| Crystal | Symmetry | Theory | Result |
|---|---|---|---|
| Sc<sub>3</sub>SeTe<sub>2</sub> | No. 12 | r²SCAN | unit-cell volume (Z = 4) 570.5 Å³; volume per atom 23.77 Å³ |
| GeSi<sub>5</sub> | No. 10 | r²SCAN | unit-cell volume (Z = 2) 246.1 Å³ |
| CdCs<sub>3</sub>I<sub>5</sub> | No. 140 | r2SCAN+rVV10 | unit-cell volume 1687 Å³; number of formula units Z 4 |
| Al<sub>4</sub>As<sub>5</sub>In<sub>2</sub>Sb | No. 156 | PET-OMat-S (machine-learned potential) | unit-cell volume (12 atoms) 318.7 Å³ |
| AlGa<sub>3</sub>In<sub>4</sub> | No. 139 | r2SCAN+rVV10 | unit-cell volume 345.9 Å³; number of formula units Z 2 |
| In<sub>2</sub>Se<sub>5</sub>Sn<sub>2</sub> | No. 12 | r2SCAN+rVV10 | unit-cell volume 546.5 Å³; number of atoms in the cell 18 |
| CuS<sub>3</sub>Ta | No. 62 | r²SCAN | unit-cell volume (20 atoms) 397.6 Å³ |
| Cl<sub>32</sub>Cs<sub>15</sub>I<sub>16</sub>NaPd<sub>8</sub> | No. 8 | HSEsol | unit-cell volume 4694 Å³; number of atoms in the cell 144 |
| STeY<sub>2</sub> | No. 166 | HSE | unit-cell volume (hexagonal axes, 12 atoms) 297.0 Å³; volume per atom 24.75 Å³ |
| Cs4GaVCl12 | R-3m | GGA-PBEsol | unit-cell volume (hexagonal axes, 54 atoms) 1572 Å³ |
| AsB<sub>4</sub>P<sub>3</sub> | No. 121 | GGA-PBEsol | unit-cell volume 192.5 Å³; number of formula units Z 2 |
| NaSmB4O8 | P21212 | r2SCAN+rVV10 | unit-cell volume (28 atoms) 305.2 Å³; volume per atom 10.90 Å³ |
| minium (lead(II,IV) oxide) | - | GGA-PBEsol | unit-cell volume 518.6 Å³; number of formula units Z 4 |
| BaZn(SeO3)2 | P21/c | r²SCAN | unit-cell volume 706.8 Å³; number of atoms in the cell 40 |
| Ge<sub>3</sub>S<sub>2</sub>Sn<sub>3</sub>Te<sub>4</sub> | No. 8 | GGA-PBEsol | unit-cell volume (24 atoms) 633.9 Å³ |
| HfAu | P4/nmm | GGA-PBEsol | unit-cell volume 75.36 Å³; number of atoms in the cell 4 |